## CaIrGe in P21/c
r2SCAN results
distance between the nearest iridium and germanium atoms: 2.40 Å
distance between the nearest calcium and iridium atoms: 2.98 Å

## Y₂Pd₆Si in No. 166
r2SCAN results
distance between the nearest palladium and silicon atoms: 2.37 Å
distance between the nearest yttrium and palladium atoms: 2.91 Å

## Fr₆I₅Br in No. 12
r2SCAN+rVV10 results
distance between the nearest francium and bromine atoms: 3.74 Å
distance between the nearest francium and iodine atoms: 3.87 Å

## Mn₃OF₈ in No. 2
r2SCAN+U results
distance between the nearest manganese and oxygen atoms: 1.73 Å
distance between the nearest manganese and fluorine atoms: 1.81 Å